With r2SCAN, we obtain for lanthanum ruthenium silicide (La2RuSi3) in Fmmm a permittivity at 633 nm (ε1) of 4.6 and a permittivity at 633 nm (ε2) of 16.